Calculated properties

Compound; Symmetry; Theory; Conventional cell volume (Z = 1) [Å³]; Volume per atom [Å³]
Mn3Ni6InGa2; P-3m1; DFT (PBE); 153.5; 12.79